Calculated properties

- TiV2C2 (Immm), element: C: r2SCAN, harmonic first phonon band gap edge ratio from r2SCAN (upper/lower, 1 when there is no gap) 1.57, zero-point energy (r2SCAN) 79.9 meV/atom, S_vib(298 K, r2SCAN) 73.0 J/(mol K), centroid of the C-projected phonon DOS calculated with r2SCAN 641 cm^-1, carbon mean force constant ⟨F⟩ calculated with r2SCAN 300 N/m, one-dimensional root-mean-square displacement of carbon at 0 K from r2SCAN 0.0491 Å
- orthorhombic Ga1 Pd2 Sc2 (Immm, no. 71): r2SCAN energy above the ground-state hull 55 meV/atom, cohesion energy 4.66 eV/atom, total density of states (TDOS) at E_F 0.58 per eV per atom, unrenormalized Sommerfeld coefficient γ_0 6.85 mJ/(mol K²), calculated density 6.84 g/cc
- hexagonal ditungsten nitride (W2N) (P63/mmc, no. 194): r2SCAN energy above the ground-state hull 72 meV/atom, cohesion energy 7.16 eV/atom, total density of states (TDOS) at E_F 0.53 per eV per atom, unrenormalized Sommerfeld coefficient γ_0 3.75 mJ/(mol K²), calculated density 17.44 g/cc, formation enthalpy with spin-orbit coupling -0.237 eV/atom [expt.: W2N (Fm-3m): formation enthalpy = -71 kJ/mol (298 K); W2N (cubic, Fm-3m): density = 17.7 g/cm³]
- EuC10 (Im-3): r2SCAN energy above the ground-state hull 255 meV/atom, cohesion energy 6.93 eV/atom, total density of states (TDOS) at E_F 0.05 per eV per atom, unrenormalized Sommerfeld coefficient γ_0 1.3 mJ/(mol K²), calculated density 4.16 g/cc
- tetragonal Ag1 Ga4 Pt3 Y2 (P-4m2, no. 115): r2SCAN energy above the ground-state hull 45 meV/atom, cohesion energy 4.84 eV/atom, total density of states (TDOS) at E_F 0.48 per eV per atom, unrenormalized Sommerfeld coefficient γ_0 11.4 mJ/(mol K²), calculated density 10.23 g/cc, formation enthalpy with spin-orbit coupling -0.881 eV/atom
- orthorhombic As2 Au1 (Pnnm, no. 58): r2SCAN energy above the ground-state hull 59 meV/atom, cohesion energy 3.03 eV/atom, total density of states (TDOS) at E_F 0.42 per eV per atom, unrenormalized Sommerfeld coefficient γ_0 2.94 mJ/(mol K²), calculated density 9.12 g/cc, formation enthalpy with spin-orbit coupling 0.000 eV/atom
- C15 YFe2: r2SCAN energy above the ground-state hull 56 meV/atom, cohesion energy 4.44 eV/atom, total density of states (TDOS) at E_F 1.14 per eV per atom, unrenormalized Sommerfeld coefficient γ_0 8.04 mJ/(mol K²), calculated density 6.68 g/cc
- cubic La4 Mg1 Sn12 (Im-3m, no. 229): r2SCAN energy above the ground-state hull 52 meV/atom, cohesion energy 3.83 eV/atom, total density of states (TDOS) at E_F 0.45 per eV per atom, unrenormalized Sommerfeld coefficient γ_0 18.2 mJ/(mol K²), calculated density 7.11 g/cc, formation enthalpy with spin-orbit coupling -0.501 eV/atom
- tetragonal Al4 Fe1 Ni3 (P4/mmm, no. 123): PBEsol+DMFT electronic specific-heat coefficient γ 13.088 mJ/(mol K²)
- rhombohedral B1 Br1 Eu2 N2 (R-3m, no. 166): r2SCAN vibrational contribution to the entropy at 50 K 29.4 J/(mol K), vibrational contribution to the entropy at 100 K 73.8 J/(mol K), vibrational contribution to the entropy at 200 K 138.6 J/(mol K), vibrational contribution to the entropy at 298 K 184.2 J/(mol K), vibrational contribution to the entropy at 600 K 274.2 J/(mol K), vibrational contribution to the entropy at 1000 K 345.6 J/(mol K)
- hexagonal C1 Hf1 Nb1 Sn1 (P63mc, no. 186): PBEsol+DMFT electronic specific-heat coefficient γ 6.304 mJ/(mol K²)
- rhombohedral Br1 F2 Ni1 (R-3m, no. 166): r2SCAN+U+rVV10 energy above the ground-state hull 218 meV/atom, total density of states (TDOS) at E_F 0.28 per eV per atom, unrenormalized Sommerfeld coefficient γ_0 2.60 mJ/(mol K²), calculated density 4.24 g/cc